DFT results

[r²SCAN] Hf2Ni2Sn in Cmmm: ρ × λ (worst axis) = 33.2 ×10⁻¹⁶ Ω m²
[r²SCAN] RhGaLi4O6 in C2: ρ × λ (worst axis) = 162 ×10⁻¹⁶ Ω m², transport spin polarization P_t = -100 %
[r²SCAN] Ru3CoLa4Si4 in P-4m2: ρ × λ (worst axis) = 25.3 ×10⁻¹⁶ Ω m²
[r²SCAN] Co2La3Ge7 in Cmmm: ρ × λ (worst axis) = 48.9 ×10⁻¹⁶ Ω m², transport spin polarization P_t = 16 %
[r²SCAN] Mn2NbB4 in Immm: ρ × λ (worst axis) = 17.3 ×10⁻¹⁶ Ω m², transport spin polarization P_t = -7 %
[r²SCAN] Cu2Mg5Sr in Immm: ρ × λ (worst axis) = 13.2 ×10⁻¹⁶ Ω m²
[r²SCAN] PtRuY2 in P4/mmm: ρ × λ (worst axis) = 16.8 ×10⁻¹⁶ Ω m²
[r²SCAN] In13Ba7 in P-3m1: ρ × λ (worst axis) = 50.4 ×10⁻¹⁶ Ω m²